- amorphous Ti/Si-doped HfO2 (12 cation % Ti and 11 cation % Si): r2SCAN+rVV10 (remark: a learned potential made the glass) ion-clamped dielectric constant 4.28, static dielectric constant 19.2
- amorphous Ti-doped GeO2 (14 cation % Ti): r2SCAN+rVV10 (remark: a learned potential made the glass) ion-clamped dielectric constant 2.80, static dielectric constant 6.30
- amorphous Sb-Se-Ge-Te (25 at.% Se, 24 at.% Ge and 23 at.% Te, balance Sb): r2SCAN+rVV10 (remark: a learned potential made the glass) ion-clamped dielectric constant 17.8, static dielectric constant 36.7
- amorphous hafnium tantalum oxide (Hf0.61Ta0.39O2.195): r2SCAN+rVV10 (remark: a learned potential made the glass) ion-clamped dielectric constant 4.37, static dielectric constant 18.8